Computed values

Calculations on orthorhombic K₂VAs₂ (Ibam, No. 72) (600 K) with r2SCAN+rVV10 yield a κL,a of 0.62 W/m-K, a κ_lat (b axis) of 0.53 W/m-K and a LTC along the c-axis of 2.1 W/m-K.